Simulation summary

| compound | symmetry | case | method | remark | result |
|---|---|---|---|---|---|
| Zr2Co2In | P4/mbm | dilute Mn solute | r2SCAN | it replaces Co; with a chemical potential of -0.11 eV for the replaced atom | enthalpy of solution from the pure element 0.42 eV |
| NaCl-type manganese mononitride | - | isolated Bi solute atom | r2SCAN | it replaces Mn; with a chemical potential of -0.57 eV for the replaced atom | enthalpy of solution from the pure element 5.34 eV |
| orthorhombic tungsten telluride | - | isolated Mn solute atom | r2SCAN+rVV10 | it replaces W; with a chemical potential of -0.34 eV for the replaced atom | enthalpy of solution from the pure element -0.32 eV |
| B2 AlSc | - | isolated Co solute atom | r2SCAN | it replaces Al; with a chemical potential of -0.76 eV for the replaced atom | enthalpy of solution from the pure element -0.67 eV |
| beta-divanadium nitride | - | isolated Cu solute atom | r2SCAN | it replaces V; with a chemical potential of -0.57 eV for the replaced atom | enthalpy of solution from the pure element 2.20 eV |
| ε-diiron nitride | P-31m | isolated Pt solute atom | r2SCAN | it replaces Fe; with a chemical potential of -0.04 eV for the replaced atom | enthalpy of solution from the pure element 1.28 eV |
| AgCu3 | P4/mmm | isolated Ta solute atom | r2SCAN | it replaces Cu; with a chemical potential of 0.0 eV for the replaced atom | enthalpy of solution from the pure element 1.05 eV |
| hexagonal Mn3Ge | - | isolated Pt solute atom | r2SCAN | it replaces Ge; with a chemical potential of -0.48 eV for the replaced atom | enthalpy of solution from the pure element -1.40 eV |
| Zn3Ce | Pnma | isolated Se solute atom | r2SCAN | it replaces Zn; with a chemical potential of -0.3 eV for the replaced atom | enthalpy of solution from the pure element -2.25 eV |
| Sn3Y5 | P6_3/mcm | isolated Al solute atom | r2SCAN | it replaces Sn; with a chemical potential of -2.31 eV for the replaced atom | enthalpy of solution from the pure element -1.04 eV |
| L12 Ni3Fe | - | isolated Ti solute atom | r2SCAN | it replaces Fe; with a chemical potential of -0.51 eV for the replaced atom | enthalpy of solution from the pure element -1.35 eV |
| Sc2Co21B6 | Fm-3m | dilute Al solute | r2SCAN | it replaces Sc; with a chemical potential of -1.66 eV for the replaced atom | enthalpy of solution from the pure element -1.20 eV |
| Ti4GeSi3 | P2_1/m | isolated Pd solute atom | r2SCAN | it replaces Ti; with a chemical potential of -1.33 eV for the replaced atom | enthalpy of solution from the pure element 0.59 eV |
| Ti6O | P-31c | isolated Cu solute atom | r2SCAN | it replaces Ti; with a chemical potential of -0.03 eV for the replaced atom | enthalpy of solution from the pure element 1.05 eV |
| CrB-type manganese monoboride | - | dilute O incorporated on the B sublattice (O_B) | r2SCAN | with a chemical potential of -0.92 eV for the replaced atom | enthalpy of solution from the pure element 0.31 eV |
| rhombohedral antimony | - | isolated Ag solute atom | r2SCAN+rVV10 | it replaces Sb | enthalpy of solution from the pure element 0.84 eV; ΔH_sol at saturation 0.84 eV; ΔV on adding the solute -16.6 Å³ per solute atom |